Computed values

When rhombohedral BiAlO3 (space group R3c) is calculated with r2SCAN, the elastic compliance sum S11 + S12 at 0 K is 2.48 1/TPa, the s13(0 K) is -0.34 1/TPa and the s33(0 K) is 4.35 1/TPa.

When MnAlO3(OH) (space group Pm) is calculated with r2SCAN, the formation enthalpy is -2.25 eV per atom.

We ran r2SCAN on a neutral Ta-site vacancy in Ta3Zn3N (space group Fd-3m) (Ta-rich) and found that its E_f (unrelaxed) is 2.72 eV and its total magnetic moment change ΔM is 0.0 μ_B.

When NaNb3O8 (space group Ibam) is calculated with r2SCAN, the bulk modulus K is 188 GPa.

We ran DD-r²SCANH on MgCdHf2O6 (space group Amm2) and found that its calculated VBM–CBM gap is 5.95 eV.

We ran learned potential, on a structure that it relaxed and DFT didn't on the Ni27Au14Ge10 (0001) surface (space group P-3) (slab: large) and found that its MLIP adsorption energy of C (MLIP-relaxed structure, no DFT relaxation) is 4.21 eV, its ML-potential ΔE_ads(CH3) on the ML-relaxed, not DFT-relaxed, structure is 0.99 eV and its MLIP adsorption energy of C relative to that of CH3 (MLIP-relaxed structure, no DFT relaxation) is 3.22 eV.

We ran r2SCAN on KNiAu3C6N6 (space group P312) and found that its maximum atom-resolved spin moment is 1.702 μ_B.

We ran r²SCAN+U on InW3O9 (space group P6mm) and found that its EFG Vzz (In) is 2.73 ×10²¹ V/m², its EFG asymmetry parameter η at the In site is 0.00, its absolute value of the nuclear quadrupole coupling constant of indium is 51.0 MHz, its highest nuclear quadrupole resonance frequency of indium is 8.50 MHz, its EFG Vzz (W) is -16.7 ×10²¹ V/m² and its EFG asymmetry parameter η at the W site is 0.29.

We ran HSE06, of the electrons alone, at long wavelengths on KTbPdO3 (space group C2/m) and found that its Δn is 0.307 and its index of refraction (n) is 2.066.

We ran r2SCAN on SrMn2P2 (space group I4/mmm) (at 600 K) and found that its phononic part of the thermal conductivity for heat flow along the crystallographic a axis is 2.9 W/m·K, its lattice contribution to the b-axis thermal conductivity is 2.9 W/m·K and its c-axis phonon thermal conductivity kph is 1.4 W/m·K.

When HfTiZnGa (space group I-4m2) is calculated with r2SCAN, the EFG Vzz (Hf) is 9.71 ×10²¹ V/m², the EFG asymmetry parameter η at the Hf site is 0.25, the absolute value of the nuclear quadrupole coupling constant of hafnium is 792 MHz, the highest nuclear quadrupole resonance frequency of hafnium is 169 MHz, the EFG Vzz (Ti) is 2.87 ×10²¹ V/m² and the EFG asymmetry parameter η at the Ti site is 0.22.

When Rb2AcSbTe4 (space group P2/m) is calculated with r²SCAN+rVV10, the E_hull is 29 meV atom⁻¹, the cohesive energy is 3.44 eV per atom, the mass density is 5.33 g/cm^3 and the ΔHf (incl. SOC) is -1.148 eV per atom.